Simulation summary

| crystal | symmetry | theory | calculated E_onset − Eg [eV] | energy at which direct absorption first reaches 10 per micrometre [eV] | α_dir(589 nm) [per μm] | ideal solar cell efficiency η (thickness L = 0.5 μm, direct absorption) [%] |
|---|---|---|---|---|---|---|
| AgMg2WO6 | P1 | r2SCAN shifted to the HSE06 gap | 0.02 | 1.77 | 30 | 30.9 |
| Ba3In2O4S2 | I4/mmm | r2SCAN shifted to the HSE06 gap | 0.10 | 3.96 | 3.2 | 26.5 |
| Mo4O11 | P1 | r2SCAN+U shifted to the HSE06 gap | 0.17 | 1.11 | 20 | 17.3 |
| LiBa2Fe2N3 | C2/c | r2SCAN shifted to the HSE06 gap | 0.13 | 2.02 | 16 | 27.3 |
| CoCrSbO6 | P42nm | r2SCAN+U shifted to the HSE06 gap | 0.08 | 2.29 | 0.00 | 15.9 |
| Ca3Si2As4 | C2/c | r2SCAN shifted to the HSE06 gap | 0.48 | 2.35 | 4.3 | 17.5 |
| Mg2TiTa2O8 | C2/c | r2SCAN+U shifted to the HSE06 gap | 0.09 | 2.33 | 5.9 | 29.1 |
| Cu3AuS2 | P1 | r2SCAN shifted to the HSE06 gap | 0.58 | 2.41 | 5.0 | 16.2 |